We ran r2SCAN on Mg2Pt3Ge (No. 166) and found that its absorptive part of the interband relative permittivity at 3 eV is 9.2 and its absorptive part of the interband relative permittivity at 5 eV is 6.2.

When ZrRhIrCu (No. 47) is calculated with r2SCAN, the absorptive part of the interband relative permittivity at 0.5 eV is 40, the absorptive part of the interband relative permittivity at 0.75 eV is 29, the absorptive part of the interband relative permittivity at 1 eV is 24, the absorptive part of the interband relative permittivity at 1.25 eV is 17, the absorptive part of the interband relative permittivity at 1.5 eV is 18 and the absorptive part of the interband relative permittivity at 2 eV is 36.

When AgZn2Al (Pmm2) is calculated with r2SCAN, the absorptive part of the interband relative permittivity at 0.5 eV is 81, the absorptive part of the interband relative permittivity at 0.75 eV is 77, the absorptive part of the interband relative permittivity at 1 eV is 72, the absorptive part of the interband relative permittivity at 1.25 eV is 56, the absorptive part of the interband relative permittivity at 1.5 eV is 49 and the absorptive part of the interband relative permittivity at 2 eV is 32.

We ran r2SCAN on NbV2 (No. 227) and found that its absorptive part of the interband relative permittivity at 0.5 eV is 67, its absorptive part of the interband relative permittivity at 0.75 eV is 57, its absorptive part of the interband relative permittivity at 1 eV is 44, its absorptive part of the interband relative permittivity at 1.25 eV is 41, its absorptive part of the interband relative permittivity at 1.5 eV is 40 and its absorptive part of the interband relative permittivity at 2 eV is 40.

When TiTa2Cr (P4/mmm) is calculated with r2SCAN, the absorptive part of the interband relative permittivity at 0.5 eV is 54, the absorptive part of the interband relative permittivity at 0.75 eV is 31, the absorptive part of the interband relative permittivity at 1 eV is 22, the absorptive part of the interband relative permittivity at 1.25 eV is 23, the absorptive part of the interband relative permittivity at 1.5 eV is 20 and the absorptive part of the interband relative permittivity at 2 eV is 22.

When HfZrZn2 (No. 123) is calculated with r2SCAN, the absorptive part of the interband relative permittivity at 3 eV is 14 and the absorptive part of the interband relative permittivity at 5 eV is 7.1.

We ran r2SCAN+rVV10 on BiPt2Te2 (P63/mmc) and found that its absorptive part of the interband relative permittivity at 0.5 eV is 61, its absorptive part of the interband relative permittivity at 0.75 eV is 71, its absorptive part of the interband relative permittivity at 1 eV is 65, its absorptive part of the interband relative permittivity at 1.25 eV is 32, its absorptive part of the interband relative permittivity at 1.5 eV is 23 and its absorptive part of the interband relative permittivity at 2 eV is 22.

We ran r2SCAN on AuZr2S4 (No. 227) and found that its absorptive part of the interband relative permittivity at 3 eV is 9.1 and its absorptive part of the interband relative permittivity at 5 eV is 6.1.

We ran r2SCAN on LaNiSi2 (Cmcm) and found that its absorptive part of the interband relative permittivity at 3 eV is 13 and its absorptive part of the interband relative permittivity at 5 eV is 10.

When SmZnTl (No. 194) is calculated with r2SCAN, the absorptive part of the interband relative permittivity at 0.5 eV is 87, the absorptive part of the interband relative permittivity at 0.75 eV is 37, the absorptive part of the interband relative permittivity at 1 eV is 21, the absorptive part of the interband relative permittivity at 1.25 eV is 26, the absorptive part of the interband relative permittivity at 1.5 eV is 25 and the absorptive part of the interband relative permittivity at 2 eV is 15.

We ran r2SCAN on Ca2Pt6AlB (No. 166) and found that its absorptive part of the interband relative permittivity at 3 eV is 14 and its absorptive part of the interband relative permittivity at 5 eV is 5.6.

We ran r2SCAN on W3Fe (No. 65) and found that its absorptive part of the interband relative permittivity at 3 eV is 19 and its absorptive part of the interband relative permittivity at 5 eV is 18.

When Mg2Ag3Ga8 (C2/m) is calculated with r2SCAN, the absorptive part of the interband relative permittivity at 3 eV is 13 and the absorptive part of the interband relative permittivity at 5 eV is 3.1.

When Hf2Pt9Zn (No. 123) is calculated with r2SCAN, the absorptive part of the interband relative permittivity at 3 eV is 22 and the absorptive part of the interband relative permittivity at 5 eV is 11.

When Ca3Ag2Zn (No. 123) is calculated with r2SCAN, the absorptive part of the interband relative permittivity at 0.5 eV is 30, the absorptive part of the interband relative permittivity at 0.75 eV is 13, the absorptive part of the interband relative permittivity at 1 eV is 6.2, the absorptive part of the interband relative permittivity at 1.25 eV is 3.7, the absorptive part of the interband relative permittivity at 1.5 eV is 5.6 and the absorptive part of the interband relative permittivity at 2 eV is 5.4.

When V7Co (No. 139) is calculated with r2SCAN, the absorptive part of the interband relative permittivity at 0.5 eV is 117, the absorptive part of the interband relative permittivity at 0.75 eV is 103, the absorptive part of the interband relative permittivity at 1 eV is 63, the absorptive part of the interband relative permittivity at 1.25 eV is 41, the absorptive part of the interband relative permittivity at 1.5 eV is 36 and the absorptive part of the interband relative permittivity at 2 eV is 28.

When ScHf2Rh5 (No. 55) is calculated with r2SCAN, the absorptive part of the interband relative permittivity at 0.5 eV is 64, the absorptive part of the interband relative permittivity at 0.75 eV is 38, the absorptive part of the interband relative permittivity at 1 eV is 32, the absorptive part of the interband relative permittivity at 1.25 eV is 31, the absorptive part of the interband relative permittivity at 1.5 eV is 29 and the absorptive part of the interband relative permittivity at 2 eV is 23.

We ran r2SCAN on Ca4RhZn3 (No. 25) and found that its absorptive part of the interband relative permittivity at 0.5 eV is 83, its absorptive part of the interband relative permittivity at 0.75 eV is 43, its absorptive part of the interband relative permittivity at 1 eV is 29, its absorptive part of the interband relative permittivity at 1.25 eV is 21, its absorptive part of the interband relative permittivity at 1.5 eV is 13 and its absorptive part of the interband relative permittivity at 2 eV is 10.

When BaCu3In2 (No. 63) is calculated with r2SCAN, the absorptive part of the interband relative permittivity at 3 eV is 9.3 and the absorptive part of the interband relative permittivity at 5 eV is 5.0.

When LaPdIn2 (No. 63) is calculated with r2SCAN, the absorptive part of the interband relative permittivity at 3 eV is 11 and the absorptive part of the interband relative permittivity at 5 eV is 7.3.

We ran r2SCAN on TlTe2O6 (No. 227) and found that its absorptive part of the interband relative permittivity at 0.5 eV is 13, its absorptive part of the interband relative permittivity at 0.75 eV is 12, its absorptive part of the interband relative permittivity at 1 eV is 16, its absorptive part of the interband relative permittivity at 1.25 eV is 9.2, its absorptive part of the interband relative permittivity at 1.5 eV is 3.3 and its absorptive part of the interband relative permittivity at 2 eV is 0.71.

When ScAgIn (P-62m) is calculated with r2SCAN, the absorptive part of the interband relative permittivity at 0.5 eV is 16, the absorptive part of the interband relative permittivity at 0.75 eV is 42, the absorptive part of the interband relative permittivity at 1 eV is 55, the absorptive part of the interband relative permittivity at 1.25 eV is 33, the absorptive part of the interband relative permittivity at 1.5 eV is 26 and the absorptive part of the interband relative permittivity at 2 eV is 18.

We ran r2SCAN on Sr2Zn3In6 (No. 189) and found that its absorptive part of the interband relative permittivity at 3 eV is 16 and its absorptive part of the interband relative permittivity at 5 eV is 3.1.

We ran r2SCAN on ScCoPt2 (No. 123) and found that its absorptive part of the interband relative permittivity at 0.5 eV is 30, its absorptive part of the interband relative permittivity at 0.75 eV is 28, its absorptive part of the interband relative permittivity at 1 eV is 24, its absorptive part of the interband relative permittivity at 1.25 eV is 19, its absorptive part of the interband relative permittivity at 1.5 eV is 19 and its absorptive part of the interband relative permittivity at 2 eV is 28.